HSE06 hybrid DFT run on Ga2MnCr3 (P4mm) finished: enthalpy of formation = 0.8 eV/atom
r2SCAN meta-GGA run on Sr3Pd2Ga9 (Immm) finished: enthalpy of formation = -0.6 eV/atom
HSE06 hybrid DFT run on LuYTa2O8 (P2) finished: enthalpy of formation = -3.4 eV/atom
r2SCAN meta-GGA run on Ni2MgPr2 (P4/mbm) finished: enthalpy of formation = -0.2 eV/atom
r2SCAN meta-GGA run on IrSc3 (Cmcm) finished: enthalpy of formation = -0.6 eV/atom
optPBE-vdW run on MoU2 (I4/mmm) finished: enthalpy of formation = 0.1 eV/atom
r2SCAN+rVV10 run on Au3AgPt4Ni2 (C2/m) finished: enthalpy of formation = -0.1 eV/atom
r2SCAN meta-GGA run on IrVP (Pnma) finished: enthalpy of formation = -0.8 eV/atom
vdW-DF-cx run on CaMgCu4O6 (Pmm2) (remark: doubtful: it includes the strain energy of another functional's geometry) finished: enthalpy of formation = -1.4 eV/atom
DFT (PBEsol) run on Al3AsSb2 (P-3m1) finished: enthalpy of formation = -0.1 eV/atom
AM05 run on LuTaN2 (P63/mmc) (remark: doubtful: it includes the strain energy of another functional's geometry) finished: enthalpy of formation = -1.8 eV/atom
r2SCAN meta-GGA run on Al2GaPdRh2Hf3 (Amm2) finished: enthalpy of formation = -0.9 eV/atom
r2SCAN meta-GGA run on K3Na3Nb8O15(PO4)5 (R32) finished: enthalpy of formation = -2.7 eV/atom
r2SCAN meta-GGA run on Pd8Si (I4/mmm) finished: enthalpy of formation = -0.2 eV/atom
PBE+D3 run on InTi2C MAX phase finished: enthalpy of formation = -0.7 eV/atom
SevenNet-l3i5+D3(BJ) (machine-learned potential) run on triclinic bismuth niobate finished: enthalpy of formation = -2.1 eV/atom
PET-OMat-S (machine-learned potential) run on VMo3S2Se6 (P3m1) (remark: doubtful: it includes the strain energy of another functional's geometry) finished: enthalpy of formation = -0.5 eV/atom
DFT (PBEsol) run on ZrGa2Al (I-4m2) finished: enthalpy of formation = -0.5 eV/atom
r2SCAN meta-GGA run on SrAl2P4O14 (P-1) finished: enthalpy of formation = -2.8 eV/atom
WC run on Al4YZn (Immm) (remark: doubtful: it includes the strain energy of another functional's geometry) finished: enthalpy of formation = -0.2 eV/atom
r2SCAN meta-GGA run on ordered Na1.5Li0.5PaS3 (C2/m) finished: enthalpy of formation = -1.7 eV/atom
r2SCAN+rVV10 run on AuPd2Br6 (C2/m) finished: enthalpy of formation = -0.2 eV/atom
r2SCAN meta-GGA run on TiRh (Cmmm) finished: enthalpy of formation = -0.8 eV/atom [expt.: TiRh (phase not stated): formation enthalpy = -143 kJ/mol (calorimetry at 1400 K, high-temperature mixing calorimetry)]
r2SCAN meta-GGA run on Al2AuBa (Cmcm) finished: enthalpy of formation = -0.6 eV/atom
r2SCAN meta-GGA run on Nb3TiC4 (R-3m) finished: enthalpy of formation = -0.7 eV/atom
r2SCAN meta-GGA run on Pd2Ni (I4/mmm) finished: enthalpy of formation = 0.0 eV/atom
r2SCAN meta-GGA run on ABW-type LiZnPO4·H2O finished: enthalpy of formation = -1.9 eV/atom
PET-OMat-S (machine-learned potential) run on AgLiRuSc3 (I4/mmm) finished: enthalpy of formation = -0.3 eV/atom
r2SCAN meta-GGA run on BiSrSeS (R3m) finished: enthalpy of formation = -1.1 eV/atom
r2SCAN meta-GGA run on Ruddlesden-Popper Zr2Ba3S7 (P42/mnm) finished: enthalpy of formation = -2.2 eV/atom
r2SCAN+rVV10 run on FeY2S5 (I4/mmm) finished: enthalpy of formation = -1.4 eV/atom
rVV10 run on baryte (barium sulfate) finished: enthalpy of formation = -2.3 eV/atom [expt.: formation enthalpy = -1465 kJ/mol (298.15 K)]